DFT results

Compound	Symmetry	Functional	Remark	Result
TiAs2O6F2	P-3	r²SCAN+D3(BJ)	-	unit cell volume 152.6 Å³; number of formula units Z 1; volume per atom 13.87 Å³
Si4C3Sn	Cm	PET-OMat-S (machine-learned potential)	-	unit cell volume 224.2 Å³; number of formula units Z 2
BaMnSb2	I4/mmm	PBE	not the ground state	volume of the conventional unit cell (Z = 4) 494.5 Å³
Cs2Sb2TeSe3	P1	HSE06	-	unit cell volume 353.6 Å³; number of formula units Z 1
HgCu5	Amm2	LDA	doubtful: it relaxed to a cell whose proportions differ from the given one's by over 8%	unit cell volume 147.4 Å³; number of atoms in the cell 12
Cs2Mn2VS4	Ibam	r²SCAN+rVV10	-	unit-cell volume (36 atoms) 916.6 Å³; volume per atom 25.46 Å³
Pt8Sn	I4/mmm	r2SCAN	-	conventional cell volume (Z = 2) 282.4 Å³
Na2NiPdH6	Fm-3m	r2SCAN	-	conventional cell volume 334.4 Å³; number of atoms in the cell 40